DFT results

Calculations on CdZn2S2Se in C222 with PBEsol yield a unit-cell volume of 236.5 Å³ and a number of formula units Z of 2.
With PET-OMAD-S (machine-learned potential), we obtain for YPtSb in F-43m a unit cell volume (Z = 4) of 278.8 Å³.
With PBE, we obtain for LaBiAl2O6 in P4/nbm a unit cell volume (20 atoms) of 221.5 Å³.
With PBE, we obtain for rock-salt SnS in Fm-3m a unit cell volume of 199.1 Å³, a number of formula units Z of 4 and a volume per atom of 24.88 Å³.
Calculations on PbIn2Se2Te2 in I-4m2 with vdW-DF-cx yield a cell volume of 432.9 Å³ and a number of formula units Z of 2.
With HSE06, we obtain for TaRu2 in P-6m2 a volume of the unit cell (Z = 2) of 88.78 Å³.
Calculations on GaN in P3m1 with r²SCANh yield a cell volume of 745.1 Å³ and a number of atoms in the cell of 66.
With r²SCAN+rVV10, we obtain for ThTl2Po3 in C2/m a volume of the conventional unit cell (24 atoms) of 930.5 Å³.
Calculations on Fr2FeF7 in I4/mmm with r²SCAN+U yield a conventional cell volume (Z = 2) of 380.8 Å³.
With r2SCAN, we obtain for Mn22GaC6 in P-1 a volume of the unit cell (Z = 1) of 310.3 Å³.
Calculations on HfTi3O8 in C222 with LDA yield a volume of the conventional unit cell of 280.5 Å³ and a number of formula units Z of 2.
With r2SCAN, we obtain for Ge3Se4 in P-3 a unit cell volume of 1180 Å³, a number of formula units Z of 6 and a volume per atom of 28.10 Å³.
With r2SCAN, we obtain for Y6MnS8 in Fm-3m a unit cell volume (60 atoms) of 1324 Å³.
Calculations on Mg2ZnBN3 in P63/mmc with TM yield a unit cell volume of 168.9 Å³ and a number of formula units Z of 2.
With PET-OMAD-S+D3(BJ) (machine-learned potential), we obtain for TiWO5 in I4mm a conventional cell volume (Z = 2) of 240.9 Å³.
With r2SCAN, we obtain for Cu2Cr3TaS8 in Pm a unit-cell volume of 251.3 Å³ and a number of atoms in the cell of 14.